First-principles data

## tetragonal TmCoIn$_{5}$ [P4/mmm]
r2SCAN meta-GGA results
phonon entropy S$_{ph}$(50 K): 42.0 J/(mol K)
phonon entropy S$_{ph}$(100 K): 119.0 J/(mol K)
phonon entropy S$_{ph}$(200 K): 224.7 J/(mol K)
phonon entropy S$_{ph}$(298 K): 291.2 J/(mol K)
phonon entropy S$_{ph}$(600 K): 411.6 J/(mol K)
phonon entropy S$_{ph}$(1000 K): 499.8 J/(mol K)

## hexagonal TiCuAl [P$\bar{6}$2m]
r2SCAN meta-GGA results
formation energy relative to the convex hull: 64 meV/atom
cohesive energy (E$_{coh}$): 4.39 eV atom⁻¹
DOS(E$_{F}$): 0.69 per eV per atom
band value of the electronic specific heat coefficient: 4.86 mJ/(mol K²)
crystal density: 5.31 g cm⁻³